| Crystal | Space group | Functional | Remark | Ag5Cu–Li5Cu mixing energy (Amm2 endmembers as reference) [meV/atom] |
|---|---|---|---|---|
| CuAg2Li3 | Amm2 | LDA | doubtful: it includes the strain energy of another functional's geometry | -155.6 |